When AuGaS3 (space group Pmma) is calculated with HSE06+D3, the volume of the conventional unit cell (10 atoms) is 210.3 Å³. We ran CAM-B3LYP on GaCu2SbSe4 (space group I-42m) and found that its volume of the conventional unit cell is 400.4 Å³ and its number of atoms in the cell is 16. We ran PET-OMat-S (machine-learned potential) on Cu2Al2SbPCl2 (space group C2) and found that its volume of the conventional unit cell (16 atoms) is 412.7 Å³. We ran r2SCAN+rVV10 on CuAu-ordered GaInSb2 and found that its volume of the conventional unit cell is 125.9 Å³ and its number of formula units Z is 1. We ran DFT (r2SCAN) on Fe5MoTi2B2 (space group P4/mbm) and found that its volume of the conventional unit cell is 213.6 Å³ and its number of atoms in the cell is 20. When HfTiCAs (space group P63mc) is calculated with r2SCAN+SOC, the volume of the conventional unit cell is 116.6 Å³, the number of formula units Z is 2 and the volume per atom is 14.57 Å³. We ran r2SCAN+rVV10 on Zn3Rb3H2F7 (space group Pmmm) and found that its volume of the conventional unit cell is 201.9 Å³ and its number of atoms in the cell is 15. We ran DFT (r2SCAN) on Ir2V5Ta (space group P-4m2) and found that its volume of the conventional unit cell (Z = 1) is 112.8 Å³ and its volume per atom is 14.10 Å³. When TcAg2Br6 (space group R-3) is calculated with r2SCAN+rVV10, the volume of the conventional unit cell (hexagonal axes, 27 atoms) is 710.1 Å³. When boron nitride (space group R3m) is calculated with MACE-MPA-0 (machine-learned potential), the volume of the conventional unit cell (hexagonal axes) is 178.1 Å³ and the number of atoms in the cell is 30. We ran DFT (r2SCAN) on RuPtNi4Si6 (space group Pmm2) and found that its volume of the conventional unit cell is 146.5 Å³ and its number of formula units Z is 1. We ran DFT (PBEsol) on ordered Ga0.8Al0.2P0.8As0.2 (space group Imm2) and found that its volume of the conventional unit cell (20 atoms) is 413.4 Å³. When BaBO3 (space group P1) is calculated with SevenNet-0 (machine-learned potential), the volume of the conventional unit cell (10 atoms) is 165.1 Å³ and the volume per atom is 16.51 Å³. We ran MACE-MPA-0 (machine-learned potential) on PbLi2O2 (space group P212121) and found that its volume of the conventional unit cell is 286.0 Å³, its number of atoms in the cell is 20 and its volume per atom is 14.30 Å³. When BiSnI2 (space group R-3m) is calculated with DFT (r2SCAN), the volume of the conventional unit cell (hexagonal axes) is 1013 Å³ and the number of atoms in the cell is 24. We ran DFT (PBEsol) on Al4TaTi (space group Amm2) and found that its volume of the conventional unit cell (12 atoms) is 187.9 Å³. When Al3Pt (space group P4/mmm) is calculated with DFT (r2SCAN), the volume of the conventional unit cell (4 atoms) is 61.04 Å³. When Ag6Cu2Zn (space group Fmmm) is calculated with PET-OMat-S (machine-learned potential), the volume of the conventional unit cell is 579.3 Å³, the number of atoms in the cell is 36 and the volume per atom is 16.09 Å³. We ran r2SCAN+rVV10 on ordered ZnSe0.25S0.75 (space group P-43m) and found that its volume of the conventional unit cell (8 atoms) is 160.7 Å³. When InMg2Sm3 (space group P4/mmm) is calculated with DFT (r2SCAN), the volume of the conventional unit cell (Z = 1) is 170.3 Å³. When Be2ZnS2Se (space group C222) is calculated with PET-OMAD-S (machine-learned potential), the volume of the conventional unit cell is 183.5 Å³ and the number of formula units Z is 2. When Na22Sb7S31 (space group P1) is calculated with DFT (r2SCAN), the volume of the conventional unit cell is 1483 Å³ and the number of formula units Z is 1. When Ge5TeSe4 (space group Pm) is calculated with DFT (r2SCAN), the volume of the conventional unit cell is 520.4 Å³, the number of formula units Z is 2 and the volume per atom is 26.02 Å³. When CsRbBr2 (space group R-3m) is calculated with DFT (LDA), the volume of the conventional unit cell (hexagonal axes) is 479.6 Å³ and the number of formula units Z is 3. We ran DFT (r2SCAN) on alpha-tin and found that its volume of the conventional unit cell (8 atoms) is 282.9 Å³. We ran r2SCAN+rVV10 on GaCuCs4Te4 (space group I-4) and found that its volume of the conventional unit cell is 1031 Å³ and its number of atoms in the cell is 20. When Co3RbH6 (space group C2/m) is calculated with DFT (r2SCAN), the volume of the conventional unit cell (20 atoms) is 221.4 Å³. We ran DFT (PBE) on ordered Ge1.5Si1.5N4 (space group Pm) and found that its volume of the conventional unit cell is 165.3 Å³ and its number of atoms in the cell is 14. We ran DFT (LDA) on rutile MgF2 (space group P42/mnm) and found that its volume of the conventional unit cell is 62.57 Å³, its number of atoms in the cell is 6 and its volume per atom is 10.43 Å³. We ran WC on Au7Pd (space group Cmmm) and found that its volume of the conventional unit cell (Z = 2) is 272.4 Å³. We ran DFT (PBE) on half-Heusler TaCoSn (space group F-43m) and found that its volume of the conventional unit cell (12 atoms) is 212.0 Å³. When IrCr2N (space group P-6m2) is calculated with DFT (r2SCAN), the volume of the conventional unit cell (4 atoms) is 44.76 Å³.